{"formula": "Y2Fe2C3", "sg": "C2/m", "xc": "r²SCAN", "field gradient Vzz (Y) [×10²¹ V/m²]": -7.44, "field gradient's asymmetry (Y)": 0.94, "field gradient Vzz (Fe) [×10²¹ V/m²]": 2.94, "field gradient's asymmetry (Fe)": 0.39}
{"formula": "Ba7AgSb2O2", "sg": "I4/mmm, tetragonal", "xc": "r²SCAN+rVV10", "field gradient Vzz (Ag) [×10²¹ V/m²]": 3.94, "field gradient's asymmetry (Ag)": 0.03, "field gradient Vzz (Sb) [×10²¹ V/m²]": -5.65, "field gradient's asymmetry (Sb)": 0.07, "quadrupole coupling size (Sb) [MHz]": 74.2, "highest NQR line (Sb) [MHz]": 22.2}
{"formula": "CsOCN", "sg": "Ima2", "xc": "r²SCAN", "field gradient Vzz (Cs) [×10²¹ V/m²]": -3.70, "field gradient's asymmetry (Cs)": 0.90, "quadrupole coupling size (Cs) [MHz]": 0.307, "highest NQR line (Cs) [MHz]": 0.060, "field gradient Vzz (C) [×10²¹ V/m²]": -2.96, "field gradient's asymmetry (C)": 0.03}
{"formula": "Ir-Pd-Zn compound IrPdZn5", "sg": "P4/mmm, tetragonal", "xc": "r²SCAN", "field gradient Vzz (Pd) [×10²¹ V/m²]": 2.80, "field gradient's asymmetry (Pd)": 0.00, "quadrupole coupling size (Pd) [MHz]": 44.7, "highest NQR line (Pd) [MHz]": 13.4}
{"formula": "AcPtAl2Ge", "sg": "I4mm", "xc": "r²SCAN", "field gradient Vzz (Ac) [×10²¹ V/m²]": 11.6, "field gradient's asymmetry (Ac)": 0.00, "field gradient Vzz (Al) [×10²¹ V/m²]": 3.54, "field gradient's asymmetry (Al)": 0.51, "quadrupole coupling size (Al) [MHz]": 12.6, "highest NQR line (Al) [MHz]": 3.60}
{"formula": "ordered Zr0.8Ti0.2Ru", "sg": "P4/mmm, tetragonal", "xc": "r²SCAN", "field gradient Vzz (Ti) [×10²¹ V/m²]": -0.67, "field gradient's asymmetry (Ti)": 0.00, "quadrupole coupling size (Ti) [MHz]": 3.97, "highest NQR line (Ti) [MHz]": 0.851}
{"formula": "K2Mn(OH)6", "sg": "R-3", "xc": "r²SCAN+U", "field gradient Vzz (H) [×10²¹ V/m²]": 3.79, "field gradient's asymmetry (H)": 0.04, "quadrupole coupling size (H) [MHz]": 0.262, "highest NQR line (H) [MHz]": 0.199}
{"formula": "V-Co-Ir compound V4CoIr5", "sg": "P4/mmm, tetragonal", "xc": "r²SCAN", "field gradient Vzz (Co) [×10²¹ V/m²]": 3.76, "field gradient's asymmetry (Co)": 0.00, "quadrupole coupling size (Co) [MHz]": 38.2, "highest NQR line (Co) [MHz]": 8.18}
{"formula": "thallium manganese chloride Tl2MnCl6", "sg": "Fm-3m, cubic", "xc": "r²SCAN+U+rVV10", "field gradient Vzz (Tl) [×10²¹ V/m²]": 0.00, "field gradient Vzz (Mn) [×10²¹ V/m²]": -0.006, "field gradient's asymmetry (Mn)": 0.00, "quadrupole coupling size (Mn) [MHz]": 0.051, "highest NQR line (Mn) [MHz]": 0.015, "field gradient Vzz (Cl) [×10²¹ V/m²]": 18.1}
{"formula": "AcInPuO6", "sg": "P-31c", "xc": "r²SCAN+U", "field gradient Vzz (O) [×10²¹ V/m²]": -3.76, "field gradient's asymmetry (O)": 0.71, "quadrupole coupling size (O) [MHz]": 2.33, "highest NQR line (O) [MHz]": 0.646}
{"formula": "yttrium chromium gallium carbide Y2CrGaC", "sg": "P4/mmm, tetragonal", "xc": "r²SCAN", "field gradient Vzz (Y) [×10²¹ V/m²]": -14.9, "field gradient's asymmetry (Y)": 0.28, "field gradient Vzz (Cr) [×10²¹ V/m²]": -15.6, "field gradient's asymmetry (Cr)": 0.00, "quadrupole coupling size (Cr) [MHz]": 56.5, "highest NQR line (Cr) [MHz]": 28.2}
{"formula": "chromium selenide Cr3Se8", "sg": "R-3, rhombohedral", "xc": "r²SCAN", "field gradient Vzz (Cr) [×10²¹ V/m²]": -0.79, "field gradient's asymmetry (Cr)": 0.88, "quadrupole coupling size (Cr) [MHz]": 2.88, "highest NQR line (Cr) [MHz]": 1.61}